DFT results

Q: What does r²SCAN+rVV10 give for B₃Br₃H₃N₃ (#62)?
A: The isochoric specific heat at 298 K is 0.499 J/(g K).

Task: estimate the DFT (r2SCAN) result for ordered In₀.₅Ga₁.₅O₃ (#2).
Answer: isochoric specific heat at 298 K 0.443 J/(g K)

Q: What does DFT (r2SCAN) give for Cd₂S₃Zn (#44)?
A: The isochoric specific heat at 298 K is 0.357 J/(g K).

Q: What does DFT (r2SCAN) give for BaGe₂P₂ (#105)?
A: The isochoric specific heat at 298 K is 0.332 J/(g K).

Q: What does DFT (r2SCAN) give for CuO₆V₂ (#2)?
A: The isochoric specific heat at 298 K is 0.619 J/(g K).

Task: estimate the DFT (r2SCAN) result for IPr₃S₈Si₂ (#15).
Answer: isochoric specific heat at 298 K 0.357 J/(g K)

Q: What does DFT (r2SCAN) give for CCsF₃O (#14)?
A: The isochoric specific heat at 298 K is 0.491 J/(g K).

Q: What does DFT (r2SCAN) give for AsBeLi (#129)?
A: The isochoric specific heat at 298 K is 0.697 J/(g K).

Task: estimate the r²SCAN+rVV10 result for AsCuO₄ (#12).
Answer: isochoric specific heat at 298 K 0.507 J/(g K)

Task: estimate the r²SCAN+U result for Ti2V4O9 (P-3c1).
Answer: isochoric specific heat at 298 K 0.632 J/(g K)

Q: What does DFT (r2SCAN) give for Cu₂MgSe₂ (#166)?
A: The isochoric specific heat at 298 K is 0.385 J/(g K).

Task: estimate the r²SCAN+rVV10 result for As₂Ca₂Sr (#164).
Answer: isochoric specific heat at 298 K 0.375 J/(g K)

Q: What does DFT (r2SCAN) give for B4TeO8 (C2/c)?
A: The isochoric specific heat at 298 K is 0.561 J/(g K).

Task: estimate the r²SCAN+U result for F₆Ni₂Zn (#136).
Answer: isochoric specific heat at 298 K 0.639 J/(g K)

Q: What does DFT (r2SCAN) give for Cu₂MoO₅ (#12)?
A: The isochoric specific heat at 298 K is 0.505 J/(g K).

Q: What does r²SCAN+U+rVV10 give for Br₆Cs₂MoNa (#225)?
A: The isochoric specific heat at 298 K is 0.281 J/(g K).

Q: What does r²SCAN+rVV10 give for C₅H₉N₂NaO₆ (#2)?
A: The isochoric specific heat at 298 K is 1.23 J/(g K).

Task: estimate the r²SCAN+U result for CoO₁₀P₂V₂ (#14).
Answer: isochoric specific heat at 298 K 0.644 J/(g K)

Q: What does r²SCAN+U give for Ge₄Mn₂O₁₂Zr (#125)?
A: The isochoric specific heat at 298 K is 0.506 J/(g K).

Q: What does r²SCAN+U give for H₂Mn₃O₁₆P₄Sr₂ (#14)?
A: The isochoric specific heat at 298 K is 0.602 J/(g K).

Task: estimate the r²SCAN+rVV10 result for Ca₅MgTe₆ (#12).
Answer: isochoric specific heat at 298 K 0.292 J/(g K)

Q: What does DFT (r2SCAN) give for Zn8Se7S (F-43m)?
A: The isochoric specific heat at 298 K is 0.340 J/(g K).

Q: What does DFT (r2SCAN) give for CdHg₂S₄Zn (#121)?
A: The isochoric specific heat at 298 K is 0.262 J/(g K).

Task: estimate the DFT (r2SCAN) result for F₁₃Sb₄Tl (#82).
Answer: isochoric specific heat at 298 K 0.419 J/(g K)